formula; symmetry; theory; unit cell volume [Å³]; number of formula units Z
Al1 Be1 In1 S4; I-4; DFT (r2SCAN); 291.2; 2